Formula  Space group  Theory  Remark  Result
Zr2As  I4/mmm  HSE06  -  cell volume (12 atoms) 234.1 Å³; volume per atom 19.51 Å³
LaCo6Ni6B6  R-3m  r2SCAN  -  unit cell volume (hexagonal axes, 57 atoms) 568.3 Å³; volume per atom 9.970 Å³
WVC2  P-3m1  r2SCAN  -  volume of the conventional unit cell 39.78 Å³; number of formula units Z 1; volume per atom 9.946 Å³
Mn2Fe3Ge3  R-3m  PBEsol  doubtful  volume of the unit cell (hexagonal axes) 271.9 Å³; number of atoms in the cell 24
CrSn3  I4/mmm  PET-OMat-S (machine-learned potential)  -  cell volume 392.1 Å³; number of formula units Z 4
MgHg2S3  Imm2  r²SCAN+rVV10  -  cell volume (Z = 2) 293.6 Å³; volume per atom 24.47 Å³
Ni2Pt4Cu5  P2/m  r2SCAN  -  unit cell volume 143.6 Å³; number of formula units Z 1
InGaP2  P3m1  PBEsol  -  conventional cell volume 90.75 Å³; number of atoms in the cell 4
PdAu  R-3m  PET-OMAD-S (machine-learned potential)  -  volume of the conventional unit cell (hexagonal axes, Z = 3) 94.15 Å³; volume per atom 15.69 Å³
double perovskite Sr2ZnMoO6  I4/m  PBEsol  -  conventional cell volume (20 atoms) 246.2 Å³
C10H10F6IN2P  C2/m  PET-MAD-S 1.6+D3(BJ) (machine-learned potential)  -  cell volume V (60 atoms) 718.1 Å³
NaSr8Mn15Sb16  Cm  r²SCAN+rVV10  -  conventional cell volume 2243 Å³; number of formula units Z 2